| crystal | space group | case | method | remark | result |
|---|---|---|---|---|---|
| monoclinic YScO4 | Cm, no. 8 | (010) in-plane biaxial strain of +2%, no out-of-plane cell relaxation | HSE06 | - | calculated smallest direct gap 5.455 eV |
| monoclinic Cu2CdSiSTe2Se | Cm, no. 8 | under +1.2% shear between [100] and [010] | GW (G0W0@HSE06) | - | calculated smallest direct gap 1.288 eV |
| Au3NbSeTe3 | R3m | - | HSE06 | - | calculated smallest direct gap 1.868 eV |
| rhombohedral InBiSe2 | R3m, no. 160 | - | HSE06 | - | calculated smallest direct gap 0.852 eV |
| rhombohedral ordered Sn0.5Ge0.5Se0.25Te0.75 | R3m, no. 160 | - | HSE06 | - | calculated smallest direct gap 0.671 eV; hole mass (harmonic mean over directions) 0.310 m_e |
| trigonal Cd4Hg2STe5 | P3m1, no. 156 | (0001) biaxial strain, ε = +2% | HSE06 | - | calculated smallest direct gap 0.493 eV; energy relative to the unstrained cell 6.229 meV/atom; mean in-plane stress, positive in tension 1.431 GPa |
| triclinic C2H6N10O2 | P-1, no. 2 | external pressure of 2 GPa | DD-RSH-CAM | - | calculated smallest direct gap 6.183 eV |
| orthorhombic ordered In0.5Al0.5As0.5Sb0.5 | Pmm2, no. 25 | - | QSGW | doubtful: the k-mesh, or the interpolation on it, may be too coarse | calculated smallest direct gap 1.059 eV |
| orthorhombic ordered RbTa0.5Nb0.5O3 | Imm2, no. 44 | - | HSE06 | - | calculated smallest direct gap 3.701 eV |
| RbKCaSnO4 | P2/m | +3% biaxial strain in the (001) plane | r2SCAN+rVV10+SOC | - | calculated smallest direct gap 2.592 eV |
| monoclinic Ga2B3N5 | Cm, no. 8 | (010) in-plane biaxial strain of +1.5%, no out-of-plane cell relaxation | HSE06 | - | calculated smallest direct gap 4.976 eV; energy relative to the unstrained cell 7.881 meV/atom; mean in-plane stress, positive in tension 11.06 GPa |
| Na2Bi2O2SSe | P4mm | -0.75% uniaxial strain along [001] | DD-RSH-CAM | - | calculated smallest direct gap 2.331 eV |